| Crystal | Symmetry | Theory | Remark | Result | expt. |
|---|---|---|---|---|---|
| Hf6RuZn5 | Cmmm | r2SCAN | - | hull distance 27 meV atom⁻¹; cohesive energy Ec 4.64 eV per atom; density of states at the Fermi energy 0.19 per eV per atom; bare Sommerfeld coefficient 5.5 mJ/(mol K²); density 11.84 g cm⁻³; SOC-corrected formation energy -0.325 eV per atom | - |
| PrOsPO | P4/nmm | r2SCAN | 4f levels left out | hull distance 0.0 meV atom⁻¹; density of states at the Fermi energy 0.18 per eV per atom; bare Sommerfeld coefficient 1.72 mJ/(mol K²); density 9.14 g cm⁻³; SOC-corrected formation energy -1.980 eV per atom | - |
| C15 LuAl2 | - | r2SCAN | - | hull distance 0.0 meV atom⁻¹; cohesive energy Ec 4.38 eV per atom; density of states at the Fermi energy 0.56 per eV per atom; bare Sommerfeld coefficient 3.99 mJ/(mol K²); density 6.65 g cm⁻³ | Sommerfeld coefficient = 5.61 mJ/(mol K²), density = 6.552 g/cm³ (X-ray density) |
| Ce2MgPd3Si4 | P-4m2 | r2SCAN | - | hull distance 43 meV atom⁻¹; cohesive energy Ec 4.88 eV per atom; density of states at the Fermi energy 0.47 per eV per atom; bare Sommerfeld coefficient 11.0 mJ/(mol K²); density 6.62 g cm⁻³ | - |
| Mg4NiRh5 | P4/mmm | r2SCAN | - | hull distance 32 meV atom⁻¹; cohesive energy Ec 4.22 eV per atom; density of states at the Fermi energy 0.53 per eV per atom; bare Sommerfeld coefficient 12.6 mJ/(mol K²); density 7.78 g cm⁻³ | - |
| TiTaSe4 | C2/m | r2SCAN+rVV10 | - | hull distance 3 meV atom⁻¹; cohesive energy Ec 5.13 eV per atom; density of states at the Fermi energy 0.38 per eV per atom; bare Sommerfeld coefficient 5.40 mJ/(mol K²); density 6.81 g cm⁻³; SOC-corrected formation energy -1.117 eV per atom | - |
| Sc2In2S | R-3m | r2SCAN | - | hull distance 103 meV atom⁻¹; cohesive energy Ec 4.19 eV per atom; density of states at the Fermi energy 0.56 per eV per atom; bare Sommerfeld coefficient 6.60 mJ/(mol K²); density 5.17 g cm⁻³ | - |
| Sr4MgIn3 | R-3m | r2SCAN | - | hull distance 29 meV atom⁻¹; cohesive energy Ec 2.44 eV per atom; density of states at the Fermi energy 0.49 per eV per atom; bare Sommerfeld coefficient 9.28 mJ/(mol K²); density 4.39 g cm⁻³ | - |